DFT results

Crystal; Symmetry; Theory; Remark; Total spin moment [μB per formula unit]
zirconium carbosulfide MAX phase; #194; DFT (r2SCAN); -; 0.00
sodium bismuth sulfide (NaBiS2); #5; HSE06+D3; -; 0.00
Co1 H1 O3 Sr2; #71; hybrid DFT (HSE06); -; 0.33
Ge1 Pr1 Si1; #74; DFT (r2SCAN); 4f moments left out; 0.00
Nb1 O6 Re1; #146; r²SCAN+U; -; 0.00
Co1 In1 O5 Te1; #11; r²SCAN+U+rVV10; -; 0.00
Li1 O2 Ti1; #12; DFT-PBEsol; -; 0.00
Fe2 O6 Ru1 Sc1; #146; DFT (r2SCAN); another spin order may be lower; 0.99
Cs3 La6 S5 Sb3 Te1; #157; r²SCAN+rVV10; -; 0.00
In1 Pt2 Y1; #194; r²SCAN+rVV10; -; 0.00
Br1 Cu6 I5; #156; r²SCAN+rVV10; -; 0.00
Co1 Ir1 Mo4 Si2; #115; hybrid DFT (HSE06); another spin order may be lower; 1.80
Fe2 Ga1 Sb1; #187; DFT (r2SCAN); -; 0.00
I4 Pu1 Rb1; #12; r²SCAN+rVV10; -; 5.00
Cr1 N3 Nb1 V1; #174; DFT-PBE; another spin order may be lower; 1.35
barium nickelate (BaNiO3); #221; DFT (r2SCAN); -; 1.44
strontium magnesium fluoride (SrMgF4); #4; DFT (r2SCAN); -; 0.00
S4 Sc3; #12; DFT (r2SCAN); -; 0.00
Ga1 Mn2 N1 Ni1; #123; DFT (LDA); other calculations of this phase find no net moment; 2.89
Mo1 Sc2; #139; DFT (r2SCAN); -; 0.00
Ca3 In4 Pd4; #217; DFT (r2SCAN); -; 0.00
Cd3 I8 Mn1; #166; r²SCAN+U+rVV10; -; 0.00
Hg1 V1 W1; #129; DFT (r2SCAN); -; 1.5
Mn1 Mo4 Nb5; #123; DFT (r2SCAN); -; 0.00